Calculated properties

With DFT-r2SCAN, we obtain for V4Cr3Ni in Pmmm a distance to the convex hull of 44 meV atom⁻¹, a cohesive energy E_c of 4.27 eV atom⁻¹, a N(E_F) of 0.67 per eV per atom, a band value of the electronic specific heat coefficient of 12.56 mJ/(mol K²) and a density ρ of 6.89 g cm⁻³.